| formula | space group | case | method | remark | result |
|---|---|---|---|---|---|
| K2NaCo(CN)6 | P21/c | - | DFT-r2SCAN | - | B/G 2.40; longitudinal acoustic velocity 4.06 km/s; speed of sound (transverse waves) 2.10 km/s; Debye-averaged speed of sound 2.35 km/s; Debye temperature θD 273 K; amorphous limit of the lattice thermal conductivity 0.70 W/m·K |
| potassium hexabromoosmate | Fm-3m | - | DFT-HSE06 | doubtful: the run may have ended in a false, metastable or unconverged electronic or spin state | calculated band gap Eg 0.00 eV |
| LaCuZnAs2 | P3m1 | - | DFT-HSE06 | - | optical dielectric constant 15.2; refr. index 3.90; optical birefringence 0.197; sub-bandgap reflectance 0.350; αel 20.8 Å³ per formula unit |
| Ag5(PO4)Se | P4/nmm | mobile holes (h⁺) | HSE06 + spin-orbit coupling | - | thermopower at 300 K for a doping level of 1e+18 cm⁻³ 562 μV K⁻¹; thermopower at 300 K for a doping level of 1e+19 cm⁻³ 365 μV K⁻¹; thermopower at 300 K for a doping level of 1e+20 cm⁻³ 180 μV K⁻¹; thermopower at 300 K for a doping level of 1e+21 cm⁻³ 64 μV K⁻¹ |
| RbLiWO4 | I-4 | -2.4% uniaxial strain along [001] | DFT-HSE06 | - | frequency of the lowest Γ-point optical mode (negative values denote imaginary frequencies) 69.61 cm-1 |
| wolframite-type ScNbO4 | P2/c | interstitial Sc | DFT-HSE06 | - | 300 K emission peak width (FWHM) for capture of a VBM hole by the +2 charge state 0.67 eV |
| δ-NbN(100) on top of SrTiO3(100) | - | - | r²SCAN+rVV10 | - | shortest film–substrate distance 2.08 angstrom; interfacial dipole shift -0.63 eV |
| H14SiC4N2F6 | P-1 | - | r²SCAN+rVV10 and r²SCAN | - | Fröhlich α (electrons) 4.97; electron polaron binding energy Ep 249 meV; effective longitudinal optical phonon frequency 46 meV |